Simulation summary

crystal & space group & case & theory & formation energy with Fermi level in mid gap [eV] \\
\hline
devitrite (Na$_2$Ca$_3$Si$_6$O$_{16}$) & - & fluorine dopant on an oxygen site, site 2i at 0.12 0.74 0.86, in the growth that favours it most & r2SCAN with HSE06 band edges & 0.43 \\
ordered InAs$_{0.5}$P$_{0.5}$ & No. 122 & oxygen dopant on an arsenic site, in the growth that favours it most & r2SCAN+rVV10 with HSE06 band edges & 1.60 \\